Calculated properties

Q: What does HSE06 give for C16H20O (space group P21, No. 4)?
A: The calculated energy gap is 4.95 eV.

Task: estimate the r2SCAN result for ScAgAs2 (scandium silver arsenide) (space group P4/nmm, No. 129).
Answer: calculated energy gap 0.00 eV

Q: What does r2SCAN+SOC give for CuPt (space group Pmma)?
A: The calculated energy gap is 0.00 eV.

Q: What does vdW-DF2 give for CH7N7O4 (space group Pc, No. 7) (-3% (001) biaxial strain)?
A: The calculated energy gap is 1.97 eV.

Q: What does r2SCAN+D3(BJ) give for Cs3TaO2S2 (space group Imm2, No. 44) (at a pressure of 2 GPa)?
A: The calculated energy gap is 3.92 eV.

Task: estimate the HSE06 result for TlAgI2 (thallium silver iodide) (space group I4/mcm, No. 140).
Answer: calculated energy gap 2.02 eV

Task: estimate the r2SCAN+rVV10 result for BeInCl3 (space group C2/m).
Answer: calculated energy gap 3.32 eV

Task: estimate the HSE06 result for Sr3Sb4S9 (space group Pna21).
Answer: calculated energy gap 1.69 eV